DFT results

DFT (r2SCAN) predicts that Ca$_2$Au$_5$Al$_2$ [P4/mmm] has a colour CIELAB (L*) of 85, a colour CIELAB (a*) of 2, a colour CIELAB (b*) of 1 and a colour CIELAB (C*) of 2.